DFT results

Co7Al12 (space group P-1), Ge substituting for Al (site 4 of 6), 1 in 24
functional: rev-vdW-DF2
remark: doubtful: it includes the strain energy of another functional's geometry
substitution energy: 0.38 eV

Li₈N₂Te (space group I4₁md, #109), substitutional bismuth on the tellurium site, 1/4 substitution
functional: vdW-DF-cx
remark: doubtful: it includes the strain energy of another functional's geometry
substitution energy: 2.17 eV

CaNi₂Zn₃ (space group P6/mmm, #191), substitutional iron on the nickel site, 1/12 substitution
functional: HSE
remark: doubtful
substitution energy: 1.15 eV

potassium dititanate (space group C2/m, #12), substitutional sulfur on the oxygen site (next to 1 Ti), 1/20 substitution
functional: DFT-LDA
remark: doubtful: it includes the strain energy of another functional's geometry
substitution energy: 2.87 eV